- 2D heterostructure WSTe/BiTeCl: r²SCAN+rVV10 (remark: unreliable, as it has next to no gap) binding energy 13.8 meV/Å², spacing 3.56 Å, interface dipole -0.757 eV
- SnSb2Te4 on Bi2Te2S: r²SCAN+rVV10 (remark: unreliable, as it has next to no gap) binding energy 14.86 meV/Å², spacing 3.587 Å
- 2D heterostructure GeH/BiBrTe: r²SCAN+rVV10 binding energy 8.03 meV/Å², spacing 2.83 Å, interface dipole 0.0335 eV
- 2D heterostructure MoTeS/MoSSe: r²SCAN+rVV10 binding energy 17.84 meV/Å², spacing 3.442 Å, interface dipole 0.106 eV